First-principles data

Calculations on SrAg₈In₄ in I4/mmm, #139 with r²SCAN yield a volume per atom of 20.9 Å³ per atom.
With r²SCAN, we obtain for Ta₂Ni₂Au in P4/mbm, #127 a modulus of rigidity of 87.2 GPa, an elastic modulus of 232 GPa, a Poisson's ratio σ of 0.33, a theoretical density of 15.3 g/cc, a bulk modulus B of 231 GPa and a universal anisotropy factor A_U of 0.83.
With r²SCAN, we obtain for Hf₂NbPb in P4₂/mmc, #131 (remark: the magnetic order is undecided) a net magnetization of 0.14 μ_B/atom.
Calculations on Ca₂ZrVO₆ in P2₁/c, #14 with r²SCAN+U yield a hole effective mass m_h* at 20° to the [101] axis of 5.2 m_0, a hole effective mass m_h* at 15° to the [10−1] axis of 7.2 m_0 and a hole eff. mass (b direction) of 8.8 m_0.
With r²SCAN, we obtain for Ti3MnAl3Ge2 in P-62m a net magnetization of 0.00 μ_B/atom.
Calculations on SrZnCl₄ in I4₁/a, #88 with r²SCAN+rVV10 yield a F_vib(50 K) of 28 meV per atom, a F_vib(100 K) of 23 meV per atom, a F_vib(200 K) of 1 meV per atom, a F_vib(298 K) of -32 meV per atom, a F_vib(600 K) of -176 meV per atom and a F_vib(1000 K) of -427 meV per atom.
With r²SCAN, we obtain for MgCoP in P4/nmm, #129 a calculated band-gap energy of 0.00 eV.
Calculations on a neutral Mg vacancy (8-fold site) in Sr4Mg3Al in P4/mmm (32-atom cell, from the pure elements) with PET-MAD-S 1.6 (machine-learned potential) yield a defect formation energy of 0.53 eV.
With r²SCAN, we obtain for Y₅RhAu₄ in P4/mmm, #123 (remark: metallic, and in good metals electrons carry most of the heat) a bulk/shear modulus ratio of 2.90, a compressional wave velocity of 3.82 km s⁻¹, a transverse sound velocity of 1.86 km s⁻¹, an average sound velocity of 2.09 km s⁻¹, a characteristic Debye temperature Θ of 220 K and a minimum lattice thermal conductivity κ_min of 0.53 W m-1 K-1.
With PBEsol, we obtain for KLiPdCl₆ in P312, #149 (remark: doubtful) an average electron effective mass of 5.97 m_0.
Calculations on YNiCu11 in C2/m with r²SCAN yield an average net Bader charge per Y atom of 1.78 e, an average net Bader charge per Ni atom of -0.28 e and an average net Bader charge per Cu atom of -0.14 e.
Calculations on Li substituting for Cd (LiCd) in CaAl2Si2-type BaCd₂As₂ with HSE06 yield a (−1/0) defect level above the top of the valence band of 0.01 eV and a (−1/0) defect level below the bottom of the conduction band of 0.97 eV.
With r²SCAN, we obtain for CsH₂BrF₈ in C2/m, #12 a d_NN(H–F) of 0.95 Å, a d_NN(Br–F) of 1.87 Å and a d_NN(Cs–F) of 3.10 Å.
With r²SCAN+U and HSE06, we obtain for BiFe(BO3)2 in R-3 an optical dielectric constant of 4.44, an ionic dielectric constant ε_ion of 16.5, a refractive index n of 2.11, a Δn of 0.085, an optical reflectivity at photon energies below E_g of 0.127 and an electronic polarizability of 13.8 Å³ per formula unit.
Calculations on KLYF in P2₁/c, #14 with r²SCAN yield a root mean square displacement (RMSD) of K along the crystallographic a axis at 298 K of 0.117 Å, a K rms displacement from equilibrium along b, ⟨u_b²⟩^(1/2), at 298 K of 0.117 Å, a 298 K rms displacement ⟨u_c²⟩^(1/2) of potassium atoms of 0.117 Å, a root mean square displacement (RMSD) of Li along the crystallographic a axis at 298 K of 0.124 Å, a Li rms displacement from equilibrium along b, ⟨u_b²⟩^(1/2), at 298 K of 0.123 Å and a 298 K rms displacement ⟨u_c²⟩^(1/2) of lithium atoms of 0.126 Å.
Calculations on bismuth chloride in Pmmn, #59 with mBJ yield a strong optical absorption onset E_onset at 10 μm⁻¹ of 4.544 eV, a reflectance at 589 nm of 12.04 %, an index of refraction n for 589 nm light of 2.063, an optical constant k at λ = 589 nm of 0.000, an index of refraction n for 193 nm light of 1.414 and an optical constant k at λ = 193 nm of 1.798.
Calculations on a neutral Ge vacancy in Pd2Ge in I4/mmm (24-atom cell) with LDA yield a DOS within ~0.4 eV of E_F of 0.330 states/eV per atom.
Calculations on LaHBr₂(0001) in P6₃/mmc, #194 with band alignment (HSE06, as a correction to r²SCAN+rVV10) yield a HSE06 driving force for photocatalytic H₂ evolution at pH 7 of 1.24 eV, a HSE06 driving force for water oxidation at pH 7 of 2.43 eV and a minimum HSE06 band-edge margin of the lowest-energy surface for straddling the water redox potentials at neutral pH of 1.24 eV.
Calculations on Ti₆IrGa₅ in Immm, #71 with r²SCAN yield a net magnetization of 0.00 μ_B/atom.
Calculations on V₅Mn₄Rh in P4/mmm, #123 with r²SCAN yield an Im ε_inter at ħω = 3 eV of 21 and an Im ε_inter at ħω = 5 eV of 10.
Calculations on Rb₃SbS₄ in Pnma, #62 with r²SCAN+rVV10 yield a modulus of rigidity of 9.4 GPa, an elastic modulus of 24.0 GPa, a Poisson's ratio σ of 0.28, a theoretical density of 3.28 g/cc, a bulk modulus B of 18.2 GPa and a universal anisotropy factor A_U of 0.24.
Calculations on Na6CuF12 in R-3 with HSE06 yield a calculated band-gap energy of 2.69 eV.
Calculations on InAl3N3P in Pm with SevenNet-l3i5 (machine-learned potential) yield an enthalpy of formation of -0.74 eV per atom.
With r²SCAN+rVV10 shifted to the HSE06 gap, we obtain for C₇H₁₃Cl₃HgN₂ in Cc, #9 a direct absorption onset at α = 1 μm⁻¹ of 4.54 eV, a calculated absorption onset relative to the band gap of 0.06 eV, a direct absorption onset at α = 10 μm⁻¹ of 4.86 eV, a linear absorption coefficient (direct transitions, 589 nm) of 0.00 per μm and a maximum theoretical PV efficiency for a 0.5-micrometer-thick absorber (direct absorption only) of 0.0 %.
Calculations on the 119Sn Mössbauer spectrum of CaPdSn in Pnma, #62 with r²SCAN yield a δ_IS (Sn, rel. to CaSnO₃ or SnO₂) of 1.83 mm/s, a QS(Sn) of -1.00 mm/s, a tin electric field gradient (V_zz) of 11.5 ×10²¹ V/m² and a Sn-site field-gradient asymmetry parameter of 0.57.
With r²SCAN, we obtain for La2GaAl in Amm2 a d_NN(Ga–Al) of 2.62 Å, a d_NN(La–Ga) of 3.27 Å and a d_NN(La–Al) of 3.29 Å.
With r²SCAN+rVV10 with HSE06 band edges, we obtain for a missing Ge atom (VGe) in Ge₃F₈ in P2₁/c, #14 (Wyckoff site 4e at 0.37, 0.09, 0.33, growth conditions giving the lowest defect formation energy) (remark: further charges may be stable) a ΔE_f(q = 0) with the Fermi energy at the VBM of 2.10 eV, a ΔE_f(q = -1) with the Fermi energy at the VBM of 4.78 eV and a ΔE_f(q = -2) with the Fermi energy at the VBM of 6.33 eV.
With HSE06, we obtain for α-K₃NiO₂ a calculated lowest direct bandgap of 3.10 eV.
With r²SCAN, we obtain for AgPbAsO4 in P-1 an electron effective mass for density of states calculations of 1.1 m_0, an electron effective density of states (Nc) at 300 K of 2.9e+19 cm⁻³, an energy separation between the two lowest conduction bands of 0.53 eV, a hole effective mass of 3.0 m_0, a hole density-of-states effective mass of 4.5 m_0 and a 300 K effective density of valence-band states N_V of 2.4e+20 cm⁻³.
Calculations on Sr₇HoAl₁₆Si₁₆O₆₄ in P-3, #147 with r²SCAN (remark: 4f moments left out) yield a net magnetization of 0.00 μ_B/atom.
Calculations on a film of cubic CuCl(110) on tetragonal Si₃Ge(112) [diamond structure (110)] with r²SCAN+rVV10 with HSE06 band edges (remark: this method missed its lab check) yield a valence band offset (film relative to the substrate) of -1.10 eV.
Calculations on uvarovite garnet Ca₃Cr₂Si₃O₁₂ with r²SCAN+U yield a net magnetization of 0.00 μ_B/atom.